* Na₂Cr₂O₇ (sodium dichromate(VI)) (No. 2), (001) face, Na termination above NaO, from the bulk band edges: r²SCAN surface electron affinity 3.76 eV
* Bi10O12(SeO4)3 (C2), (100) surface, ending in BiO over O, from the bulk band edges: r²SCAN surface electron affinity 3.26 eV
* Ag₂Al₂SeS₃ (No. 5), (110) face, S termination above Al, from the bulk band edges: HSE surface electron affinity 3.91 eV
* SrGe₂As₂, neutral missing Ge atom in a sheet, 35-atom supercell: HSE (remark: doubtful) electron affinity 4.97 eV
* LuRu₃O₉ (No. 11), (100) face, 2 O (out of 3 O) termination above 2 Ru, O, O (out of 3 O) and 2 O, from the bulk band edges: r²SCAN surface electron affinity 5.43 eV
* AsTeSe (No. 12), (51-2) face, As (out of AsTeSe) termination above TeSe (out of AsTeSe) and AsTeSe, from the bulk band edges: r2SCAN+rVV10 surface electron affinity 4.28 eV
* BaAl₂O(BO₃)₂ (No. 155), (01-12) face, B termination above O, from the bulk band edges: r²SCAN surface electron affinity 0.54 eV
* K2ReOCl5 (Pnma), (100) surface, ending in half a plane of O2Cl2 over Re, 2 Cl, 2 K, Cl, 2 Cl, Cl, 2 K, 2 Cl, Re and O2Cl2, from the bulk band edges: r2SCAN+rVV10 surface electron affinity 4.61 eV